LaRhGa intermetallic (P-62m) / DFT (r2SCAN) / elastic tensor component C11: 113 GPa / elastic tensor component C12: 67.0 GPa / elastic tensor component C13: 97.0 GPa / elastic tensor component C33: 133 GPa / elastic tensor component C44: 34.5 GPa
Ce5NiPb3 intermetallic (P63/mcm) / DFT (r2SCAN) / minimum cerium–nickel bond distance d_min: 2.86 Å / minimum cerium–lead bond distance d_min: 3.31 Å
Mn1 O6 Sn1 Te1 (P-31c) / r2SCAN+U / E_above_hull: 49 meV per atom / density ρ: 5.98 g/cc / ΔH_f (incl. SOC): -1.634 eV per atom
Sr3BiAlO6 (strontium bismuth aluminum oxide) (P21/c) / DFT (r2SCAN) / electron DOS effective mass: 3.3 m_0 / N_c at 300 K: 1.5e+20 cm^-3 / energy difference between the first and second conduction bands: 0.00 eV / hole eff. mass: 1.3 m_0 / valence-band density-of-states effective mass: 2.1 m_0 / valence band effective density of states N_v at 300 K: 7.6e+19 cm^-3
Co1 O13 Te6 (P-1), temperature: 300 K / r2SCAN+U / lattice heat conductivity: 1.6 W/mK / k_L (no isotope scattering): 1.6 W/mK / lattice thermal conductivity κ_L for 100 nm grains: 1.3 W/mK / lattice thermal diffusivity α_L: 0.68 mm²/s / C_V: 2.29 MJ/(m³ K) / anharmonic phonon linewidth as a percentage of phonon frequency (weighted by heat capacity): 3.7
Ge1 Rb1 Te3 Tm1 (P21/m) / r2SCAN+rVV10 (remark: 4f levels left out) / E_above_hull: 17 meV per atom / density ρ: 5.52 g/cc
PtIn5 intermetallic (I4/mcm) / DFT (r2SCAN) / Pt 5d partial density of states at the Fermi level per eV per Pt atom: 0.12 / In 5s partial density of states at the Fermi level per eV per In atom: 0.058 / In 5p partial density of states at the Fermi level per eV per In atom: 0.12
Ba2Y(BO3)2Cl (P21/m) / hybrid DFT (HSE06) / calculated smallest direct band-gap energy E_g,dir: 5.91 eV / calculated SOC-corrected band gap: 5.81 eV
As1 In2 Sb1 (I-42d) / DFT (r2SCAN) / lowest q = 0 optical phonon frequency ν_opt (minus sign if imaginary): 46.32 cm-1 / κ_l,avg (300 K): 12.70 W/mK / κ_L perpendicular to c at 300 K: 12.73 W/mK / κ_ph ∥ c at 300 K: 12.65 W/mK / isotropic average of the lattice thermal conductivity tensor at 300 K in the absence of isotopic disorder: 12.73 W/mK
Al3 B1 N2 P2 (Cm), using the Al3BN2As2 cell parameters / DFT-PBEsol / lowest q = 0 optical phonon frequency ν_opt (minus sign if imaginary): 153.3 cm-1
TiPdCu (Pnma) / DFT (r2SCAN) / V/N: 14 Å3/atom
ScPdAs (scandium palladium arsenide) (P-62m) / DFT (r2SCAN) / ratio of absorption cross-section to particle volume for a small sphere suspended in water at wavelengths of 400 to 700 nm: 13 μm²/μm³ / ratio of absorption cross-section to particle volume for a small sphere suspended in water at wavelengths of 700 to 1350 nm: 3.7 μm²/μm³
N2 Pt1 S2 (C2/m), V(N) center, in equilibrium with the host's decomposition products / r2SCAN+rVV10 with HSE06 band edges / defect formation energy of the +1 charge state for E_F at the valence band edge: 2.60 eV / defect formation energy of the 0 charge state for E_F at the valence band edge: 2.75 eV / defect formation energy of the -1 charge state for E_F at the valence band edge: 5.58 eV / defect formation energy of the -2 charge state for E_F at the valence band edge: 7.80 eV
AuAlSiSe4 (I-4) / DFT-PBEsol (remark: without LO-TO splitting) / ω_max(Γ): 416 cm-1
K6Na3GaSb4 (potassium sodium gallium antimonide) (P63/mmc), V(Ga) center / r2SCAN+rVV10 with HSE06 band edges (remark: further charges may be stable) / emission FWHM at 300 K for hole capture in charge state -1: 0.36 eV
P2 Se6 Tb1 Tl1 (P21), temperature: 300 K / r2SCAN+rVV10 / force from third-order IFCs as % of that from second-order IFCs at classical thermal displacements: 17 / % of heat-carrying phonon scattering from 4ph processes: 11 / coherence contribution to lattice thermal conductivity in percent: 13
Sc2HfCu (P4/mmm) / PET-OMat-S (machine-learned potential) / bulk modulus B: 78 GPa
FeOF (P21/c) / r2SCAN+U / 3d orbital population per Fe atom (occupied states): 5.6 / VBM-referenced center of mass of the occupied Fe 3d partial DOS: -5.28 eV / 2p orbital population per O atom (occupied states): 5.1 / VBM-referenced center of mass of the occupied O 2p partial DOS: -2.29 eV / 2p orbital population per F atom (occupied states): 5.7 / VBM-referenced center of mass of the occupied F 2p partial DOS: -4.10 eV
Ba2ScBiO6 (R-3), -1% biaxial strain in the (0001) plane / mBEEF / energy difference ΔE with respect to the unstrained lattice: 2.660 meV per atom / half-trace of the in-plane stress tensor (compression negative): -2.665 GPa
Ba2 In1 O1 Sb1 (P21/m) / r2SCAN+rVV10 / avg. on-site spring constant k of Ba: 70 N/m / avg. on-site spring constant k of In: 104 N/m / avg. on-site spring constant k of Sb: 70 N/m / avg. on-site spring constant k of O: 94 N/m
FeNi2Pd6 intermetallic (Fmmm) / DFT (r2SCAN) / calculated VBM–CBM gap: 0.0 eV
C8H15B9O2Ru (P21) / r2SCAN+rVV10 / electron DOS effective mass: 3.5 m_0 / N_c at 300 K: 1.7e+20 cm^-3 / energy difference between the first and second conduction bands: 0.00 eV / hole eff. mass: 24 m_0 / valence-band density-of-states effective mass: 16 m_0 / valence band effective density of states N_v at 300 K: 1.7e+21 cm^-3
Sc2ZrAl6 intermetallic (P6/mmm) / DFT (r2SCAN) / shear modulus G: 78.2 GPa / modulus of elasticity in tension: 185 GPa / Poisson coefficient: 0.19 / density ρ: 3.50 g/cc / bulk modulus: 97.3 GPa / universal anisotropy: 0.12
AgZn2Te3 (silver zinc telluride) (Cc) / r2SCAN+rVV10 / bulk modulus B: 51 GPa